Calculated properties

LDA gives Ba2SrSO6 (space group Fm-3m) a cell volume V (40 atoms) of 525.9 Å³. r2SCAN+rVV10 gives InSbO4 (space group Cmmm) a unit-cell volume of 146.5 Å³ and a number of formula units Z of 2. r2SCAN predicts that HfNb<sub>2</sub>P (space group Cmcm) has a volume of the conventional unit cell (16 atoms) of 277.6 Å³. r2SCAN gives Nb6MoRu (space group Pmmm) a unit cell volume (Z = 1) of 136.4 Å³. PBE+D3(BJ) gives TiSSe (space group P-3m1) a cell volume (Z = 2) of 115.0 Å³. r2SCAN+U gives Tl-2212 (Tl<sub>2</sub>Ba<sub>2</sub>CaCu<sub>2</sub>O<sub>8</sub>) a unit-cell volume of 446.4 Å³ and a number of atoms in the cell of 30. PBE gives Na<sub>2</sub>TaSbO<sub>6</sub> (space group Fm-3m) a conventional cell volume of 498.0 Å³ and a number of formula units Z of 4. PBE predicts that AlIn3O6 (space group R3) has a volume of the unit cell (hexagonal axes) of 359.1 Å³ and a number of atoms in the cell of 30. HSE06 gives LiMgPtSb (space group F-43m) a cell volume V of 270.5 Å³ and a number of formula units Z of 4. r2SCAN gives Mg<sub>8</sub>TeS<sub>7</sub> (space group F-43m) a unit-cell volume of 1531 Å³ and a number of formula units Z of 4. r2SCAN+U predicts that Ni<sub>7</sub>O<sub>8</sub> (space group Cmmm) has a unit cell volume of 285.0 Å³ and a number of formula units Z of 2. PBEsol predicts that Mn3Ge (space group Pm-3m) has a unit cell volume of 46.40 Å³ and a number of formula units Z of 1. MACE-MPA-0 (machine-learned potential) predicts that TaPt<sub>3</sub> (space group Pm-3m) has a unit cell volume of 63.45 Å³ and a number of formula units Z of 1. LDA predicts that LuNi (space group Pnma) has a unit cell volume of 137.3 Å³ and a number of atoms in the cell of 8. LDA gives La<sub>2</sub>Pt<sub>3</sub>Ag<sub>3</sub> (space group Amm2) a unit-cell volume (16 atoms) of 319.3 Å³. r2SCAN predicts that Ca<sub>2</sub>ZrBiO<sub>6</sub> (space group P2<sub>1</sub>/c) has a unit cell volume of 274.2 Å³ and a number of formula units Z of 2.